{"formula": "Nb2MgO2F8", "sg": "C2/m", "xc": "HSE06+D3(BJ)", "conventional cell volume (Z = 2) [Å³]": 405.1, "volume per atom [Å³]": 15.58}